Computed values

Crystal  Symmetry  Case  Functional  Remark  Result
CoNi2S6  #12  -  r2SCAN+rVV10  -  imaginary dielectric function ε2 (interband only) at 3 eV 12; imaginary dielectric function ε2 (interband only) at 5 eV 4.6
C6H24F6N2O2Sn  C2/m  -  r2SCAN+rVV10  -  n(F 2p) per atom summed over filled states 5.6; F 2p-band center vs. VBM (occupied states) -2.03 eV
La3S4 deposited on Cd2SeTe(001)  -  -  r²SCAN  -  interfacial energy γ -0.18 J m-2
tetragonal MoSi2(101) on a cubic La2Zr2O7(110) substrate  -  -  r2SCAN+rVV10 with HSE06 band edges  this method failed a lab check: a barrier's change between two metals on one substrate  barrier height ΦBn 1.88 eV; barrier height ΦBp 3.67 eV
Lu3Ni5O12  Ia-3d  -  r2SCAN+U  -  absolute value of the nuclear quadrupole coupling constant of oxygen 5.44 MHz; maximum oxygen nuclear quadrupole resonance (NQR) frequency 1.53 MHz
BaGaIO6  P312  -  r²SCAN  -  V/N 14.9 Å³/atom
ordered Cd2Ge0.5Si0.5O4  #10  +1.6% biaxial strain parallel to (010)  r²SCAN  -  effective mass of electrons 0.19 m_e
IrBaP  #198  -  r²SCAN  -  EPC constant λ 0.30; relative contribution of the three lowest phonon branches to λ 13 %; superconducting transition temperature 0.00 K; anisotropic superconducting transition temperature 0.00 K; Sommerfeld constant γ including the electron-phonon factor (1 + λ) 2.5 mJ/(K² mol of formula units); N(EF) for both spins 0.28 per eV per atom
Ga6Sr5O14  #14  point defect O_i, optimal growth conditions for forming the defect  r2SCAN with HSE06 band edges  -  formation energy E_f of the defect with charge +2 for a Fermi level at the top of the valence band 1.22 eV; formation energy E_f of the defect with charge +1 for a Fermi level at the top of the valence band 1.08 eV; formation energy E_f of the defect with charge 0 for a Fermi level at the top of the valence band 2.02 eV; formation energy E_f of the defect with charge -1 for a Fermi level at the top of the valence band 4.93 eV; formation energy E_f of the defect with charge -2 for a Fermi level at the top of the valence band 7.33 eV
La2Y2CSb2  I4/mmm  -  r2SCAN+rVV10  -  net spin magnetisation including spin-orbit coupling 1.05 μB per formula unit
AgGe2SbTe4  Fmm2  -  r2SCAN+rVV10  -  color coordinate L* 87; CIELAB a* -1; CIELAB yellow-blue coordinate b* 1; CIELAB chroma C* 2
Ru3WN4  #35  -  GGA-PBEsol  -  mass per unit volume 9.993 g/cm^3; average nearest-neighbor distance 2.033 angstrom; lattice parameter a 5.269 angstrom; unit-cell edge length b 5.385 angstrom; lattice parameter c 6.360 angstrom; mean distance d_avg of the 6 nearest atoms from the Ru site 2.248 angstrom